Zn(OH)F [Pnma, #62] by r2SCAN+rVV10 => unit cell volume (16 atoms) 146.7 Å³, volume per atom 9.170 Å³
Ra3PoSe2 [P-3m1] by r2SCAN+rVV10 => cell volume V 255.2 Å³, number of formula units Z 1
Pd2Au2Zn3 [C2/m, #12] by DFT-r2SCAN => conventional cell volume (Z = 2) 223.0 Å³, volume per atom 15.93 Å³
W [Im-3m] by SCAN => unit cell volume 31.16 Å³, number of atoms in the cell 2
rock-salt ScN by DFT-PBEsol => unit cell volume (8 atoms) 89.08 Å³
Ti2NbCo9 [Cmmm, #65] by DFT-PBEsol => cell volume V 266.8 Å³, number of formula units Z 2, volume per atom 11.12 Å³
PdNiSi2 [Pmn2_1, #31] by DFT-PBEsol => conventional cell volume 106.0 Å³, number of atoms in the cell 8
Nb4S3Se5 [P3m1, #156] by rVV10 => unit cell volume 264.0 Å³, number of formula units Z 1
Ba2Cu3 [R-3m] by DFT-r2SCAN => unit-cell volume (hexagonal axes, Z = 3) 430.7 Å³, volume per atom 28.71 Å³
ZrSn2GeO8 [I-4, #82] by MACE-MPA-0+D3(BJ) (machine-learned potential) => unit cell volume (Z = 2) 266.2 Å³, volume per atom 11.09 Å³
YHBr [R-3m, #166] by rev-vdW-DF2 => unit cell volume (hexagonal axes) 359.5 Å³, number of atoms in the cell 18
Ni2InBi [P4mm, #99] by DFT-HSE06 => volume of the conventional unit cell 70.14 Å³, number of atoms in the cell 4